With DFT (r2SCAN), we obtain for Cs2TiO2S in Cmcm an energy spacing of the two uppermost valence bands of 0.34 eV.
Calculations on alpha-uranium disilicide with BLYP yield a ΔH_f of -0.17 eV atom⁻¹. Measurements on it find a formation enthalpy of -129.7 kJ/mol (tetragonal, 298 K).
With DFT (r2SCAN), we obtain for cubic Fr2AgInF6 in Fm-3m a F 2p PDOS per atom integrated over occupied states of 5.7 and an occupied F 2p band center relative to the valence band maximum of -3.12 eV.
With hybrid DFT (HSE06), we obtain for orthorhombic In5Al2P5As2 in Imm2 a computed minimum vertical band gap of 1.538 eV.
Calculations on monoclinic PbMoF5 in C2/c with r²SCAN+U yield a DOS effective mass m_d* of the conduction band of 1.4 m_0, an electron effective density of states (Nc) at 300 K of 4.1e+19 cm⁻³, a separation between the lowest conduction band and the next one of the same spin of 0.32 eV, a hole density-of-states effective mass of 18 m_0, a valence band effective density of states N_v at 300 K of 1.9e+21 cm⁻³ and a separation of the two highest valence bands in the VBM spin channel of 0.12 eV.
Calculations on orthorhombic La4CoSn8 in Pmm2 with DFT (r2SCAN) yield a Sn 5s PDOS per atom integrated over occupied states of 1.4, an occupied Sn 5s band center relative to the Fermi level of -7.00 eV, a Sn 5p PDOS per atom integrated over occupied states of 2.7 and an occupied Sn 5p band center relative to the Fermi level of -2.08 eV.
Calculations on tetragonal BiAlCrO6 in P42nm with DFT (r2SCAN) yield an average Bader volume per Bi atom of 12.3 Å³, an average Bader volume per Al atom of 3.3 Å³, an average Bader volume per Cr atom of 6.8 Å³ and an average Bader volume per O atom of 12.1 Å³.
Calculations on monoclinic Tb2ZnMnO6 in P21/c with r²SCAN+U yield a ΔH_f of -2.96 eV atom⁻¹.